Computed values

Sn₉Si₇ (P3m1, trigonal) / MACE-MPA-0 (machine-learned potential) / conventional cell volume: 454.3 Å³ / number of formula units Z: 1
face-centered cubic elemental tantalum / optB88-vdW / unit cell volume: 74.63 Å³ / number of atoms in the cell: 4